{"formula": "Sr2NiO4", "sg": "Fd-3m", "xc": "r2SCAN+U", "field gradient Vzz (Sr) [×10²¹ V/m²]": 13.9, "field gradient's asymmetry (Sr)": 0.00, "quadrupole coupling size (Sr) [MHz]": 103, "highest NQR line (Sr) [MHz]": 17.1, "field gradient Vzz (Ni) [×10²¹ V/m²]": 0.00, "field gradient Vzz (O) [×10²¹ V/m²]": 4.96}
{"formula": "HfTiV2N4", "sg": "Pmm2", "case": "-0.8% uniaxial strain along [001]", "xc": "r²SCAN", "lattice constant a [Å]": 3.034, "lattice constant b [Å]": 4.280, "lattice constant c [Å]": 5.958, "density [g/cm³]": 8.247, "mean distance to the nearest neighbour [Å]": 2.080, "shortest distance from Ti to its first shell of neighbours [Å]": 2.054}
{"formula": "NpOAt", "sg": "P4/nmm", "xc": "r2SCAN+rVV10 shifted to the HSE06 gap", "refractive index at long wavelengths": 2.33, "electronic permittivity": 5.42, "refractive index at 589 nm": 2.46, "birefringence at long wavelengths": 0.137, "birefringence at 589 nm": 0.187, "Abbe number": 10}
{"formula": "Ga2GeO4", "sg": "Ama2", "case": "at 300 K", "xc": "r²SCAN", "frequency below which heat is carried (50%) [cm-1]": 49, "frequency below which heat is carried (90%) [cm-1]": 118}
{"formula": "strontium orthostannate (Sr2SnO4)", "sg": "Cmce", "case": "-1% biaxial strain in the (100) plane", "xc": "MACE-MPA-0+D3(BJ) (machine-learned potential)", "lowest optical phonon at the zone centre (negative if imaginary) [cm⁻¹]": -25.00}
{"formula": "ScZr2NiAu2Al3", "sg": "Amm2", "xc": "r²SCAN", "nearest neighbours (Ni–Al) [Å]": 2.55, "nearest neighbours (Au–Al) [Å]": 2.64, "nearest neighbours (Zr–Ni) [Å]": 2.69, "nearest neighbours (Sc–Ni) [Å]": 2.73}
{"formula": "LaMo2O7F", "sg": "P2/c", "xc": "r²SCAN", "nearest neighbours (Mo–O) [Å]": 1.70, "nearest neighbours (La–F) [Å]": 2.29}
{"formula": "Cmcm Ta3N5(110) on P4/nmm BiOF(001)", "xc": "r2SCAN+rVV10", "work of separation [J/m²]": 0.96, "shortest distance across [Å]": 2.15, "interface dipole [eV]": 0.95}
{"formula": "Fe13InGa2", "sg": "Amm2", "xc": "PET-OMat-S (machine-learned potential)", "formation energy [eV/atom]": 0.02}
{"formula": "ZnSiF6", "sg": "R-3", "xc": "GW (G0W0@r2SCAN)", "theoretical least direct gap [eV]": 11.54, "quasiparticle weight at valence top": 0.83, "quasiparticle weight at conduction bottom": 0.89, "theoretical band gap with spin-orbit coupling [eV]": 11.34, "theoretical least direct gap with spin-orbit coupling [eV]": 11.53}
{"formula": "Pt10SnGe", "sg": "P-1", "xc": "PET-OMAD-S (machine-learned potential)", "volume [Å³/atom]": 15.4}
{"formula": "ErNiIn", "sg": "P-62m", "xc": "r²SCAN", "electron phonon coupling lambda": 0.55, "three lowest branches share of lambda [%]": 28, "superconducting temperature without 4f moments [K]": 1.2, "superconducting temperature anisotropic without 4f moments [K]": 1.3, "superconducting temperature by McMillan's formula without 4f moments [K]": 1.4, "superconducting temperature by Allen and Dynes formula without 4f moments [K]": 1.4}
{"formula": "Cu2AlS3", "sg": "Cc", "xc": "r²SCAN", "elastic constant (C11) [GPa]": 136, "elastic constant (C12) [GPa]": 64.7, "elastic constant (C13) [GPa]": 57.6, "elastic constant (C22) [GPa]": 137, "elastic constant (C23) [GPa]": 57.6, "elastic constant (C33) [GPa]": 146}
{"formula": "PuZnAsO", "sg": "R-3m", "xc": "r²SCAN", "theoretical band gap [eV]": 0.00}
{"formula": "zirconium silicon selenide (ZrSiSe)", "sg": "P4/nmm", "xc": "r2SCAN + spin-orbit coupling", "remark": "The undoped crystal's own electrons and holes change the coefficient by 10 μV/K or more up to 10²⁰ per cm³ at 300 K, up to 10²⁰ at 600 K and up to 10²¹ at 900 K, and the second set's often at heavier doping and lower temperature too. Those values hang on the overlap, and on giving electrons and holes the same relaxation time. r2SCAN can close a real gap. HSE06 gives these bands no gap", "undoped Seebeck coefficient (a, 600 K) [μV/K]": 19, "undoped Seebeck coefficient (a, 900 K) [μV/K]": 21, "undoped Seebeck coefficient (c, 300 K) [μV/K]": -32, "undoped Seebeck coefficient (c, 600 K) [μV/K]": -41, "undoped Seebeck coefficient (c, 900 K) [μV/K]": -38}
{"formula": "RbAg2BiBr6", "sg": "R3", "xc": "r2SCAN+rVV10", "distance to the next valence band [eV]": 0.00}
{"formula": "ScY2P", "sg": "R-3m", "xc": "optB88-vdW", "theoretical band gap [eV]": 0.00}
{"formula": "orthorhombic cadmium titanate", "sg": "Pnma", "case": "gap: HSE06, wavelength: 589, thickness: 500", "xc": "r²SCAN", "theoretical Kane energy of the transition across the least direct gap [eV]": 0.00}
{"formula": "BaEuHgTe3", "sg": "Cmcm", "xc": "r2SCAN+rVV10", "nearest neighbours (Hg–Te) [Å]": 2.82, "nearest neighbours (Eu–Te) [Å]": 3.24, "nearest neighbours (Ba–Te) [Å]": 3.49}
{"formula": "SrCaTi2N4", "sg": "P4mm", "xc": "r²SCAN", "distance to the next valence band [eV]": 0.00}
{"formula": "Na2Al2Se3S", "sg": "C2", "xc": "r2SCAN+rVV10", "mean Bader basin volume (Na) [Å³]": 10.4, "mean Bader basin volume (Al) [Å³]": 5.9, "mean Bader basin volume (Se) [Å³]": 42.4, "mean Bader basin volume (S) [Å³]": 37.6}
{"formula": "F-43m AlP(110) on R-3 Y6WO12(01-12), fit 2", "xc": "r2SCAN+rVV10", "work of separation [J/m²]": 1.65, "shortest distance across [Å]": 1.77, "interface dipole [eV]": 2.55}
{"formula": "orthorhombic silicon diselenide", "sg": "Ibam", "case": "P_Si", "xc": "HSE06", "emission width at 300 K (hole capture at charge 0) [eV]": 0.38}
{"formula": "BaMg2PtZn", "sg": "I4mm", "xc": "r²SCAN", "interband ε2 (3 eV)": 7.2, "interband ε2 (5 eV)": 2.8}